{"compound": "ordered Ti2BiSb2.5As0.5", "space_group": "Amm2", "system": "under biaxial strain of -1.2% in the (010) plane", "method": "LDA", "volume per atom [Å³ per atom]": 20}
{"compound": "Sr2PuHfN4", "space_group": "P2/m", "method": "r2SCAN", "N 2p orbital occupancy per atom": 4.3, "nitrogen 2p band centre (filled states only, Fermi level at zero) [eV]": -2.78}
{"compound": "PrCo2P2(001)", "space_group": "I4/mmm", "system": "terminated by half a layer of Pr over P", "method": "r2SCAN", "specific surface energy [J m-2]": 1.2}
{"compound": "ordered Mg0.75Cd0.125Zn0.125O", "space_group": "P4/mmm", "method": "r2SCAN", "volume per atom [Å³ per atom]": 10}
{"compound": "Nb2NiRh", "space_group": "P4/mmm", "method": "r2SCAN", "shortest Nb–Ni bond length [Å]": 2.75, "shortest Nb–Rh bond length [Å]": 2.75}
{"compound": "ordered MgSiAs1.5P0.5", "space_group": "C2", "system": "niobium substitutional on silicon, in the growth regime where the defect forms most readily", "method": "r2SCAN with HSE06 band edges", "E_form (EF at midgap) [eV]": 2.41}
{"compound": "Sc2S3", "space_group": "P-1", "system": "Sm on Sc's site, site 2i at 0.33 0.75 0.75, in the growth that favours it most", "method": "r2SCAN with HSE06 band edges", "energy of formation for net charge 0 with the electron chemical potential at the VBM [eV]": 0.55}
{"compound": "RuIrF6", "space_group": "R-3", "method": "r2SCAN", "depth of the opposite-spin VBM below the overall VBM [eV]": 0.25, "width of the fully spin-polarized energy window above the CBM [eV]": 0.94}
{"compound": "SrPd2Si", "space_group": "Cmcm", "method": "r2SCAN", "N(EF) [per eV per atom]": 0.39}
{"compound": "HgMoCl6", "space_group": "P-1", "method": "r2SCAN+U+rVV10", "shortest Mo–Cl bond length [Å]": 2.35, "shortest Hg–Cl bond length [Å]": 2.45}
{"compound": "ordered Ba0.5Sr0.5ZnOSe", "space_group": "P3m1", "system": "lithium substitutional on strontium", "method": "r2SCAN with HSE06 band edges", "remark": "further charges may be stable", "no-phonon line energy for electron trapping by the defect in charge state 0 [eV]": 2.37, "E_rel (e⁻ capture at q = 0) [eV]": 0.66, "mean phonon energy Eph for capture of an electron by the 0 charge state [meV]": 27, "lower-bound Huang-Rhys factor for capture of an electron by the defect with charge 0": 24.0, "classical activation energy for non-radiative electron capture by a centre of charge 0 [eV]": 1.12, "emission peak energy for radiative electron capture in charge state 0 [eV]": 1.71}
{"compound": "Ba3Sn2P4", "space_group": "P21/c", "method": "AMSET without the carriers' screening of phonons (r2SCAN's bands fitted to HSE06's, with spin-orbit coupling)", "AMSET-calculated hole mobility μh at 600 K [cm²/Vs]": 2, "peak thermoelectric power factor (PF) for holes calculated with AMSET at 600 K [μW/(cm K²)]": 2.7, "thermoelectric power from AMSET for 10¹⁹ holes/cm³ at 600 K [μV/K]": 480, "p-type zT_max at 600 K for an assumed κ_lat": 0.15, "AMSET-calculated p-type mobility at 600 K along the axis with the second-highest mobility [cm²/Vs]": 1, "intrinsic hole–polar-phonon scattering rate at 600 K [per ps]": 326.2}
{"compound": "Ca3AlO4F", "space_group": "I4/mcm", "method": "PBEsol", "ε(0)": 34}
{"compound": "ordered Al2S2Te0.5Se0.5", "space_group": "Cm", "system": "under biaxial strain of -4.5% in the (100) plane", "method": "r2SCAN+rVV10", "calculated direct gap Eg,dir [eV]": 1.229}
{"compound": "hexagonal tantalum diboride", "system": "under biaxial strain of +2.4% in the (10-10) plane", "method": "vdW-DF-cx", "DOS within ~0.2 eV of EF [states/eV per atom]": 0.366, "mean magnitude of the group velocity on the Fermi surface [10⁵ m/s]": 8.181, "E(ε) − E(0) [meV atom⁻¹]": 20.22, "mean biaxial stress (tension positive) [GPa]": 14.29}
{"compound": "YbPO4 (ytterbium phosphate)", "space_group": "I4_1/amd", "method": "PBE+D3", "calculated VBM–CBM gap [eV]": 0.0}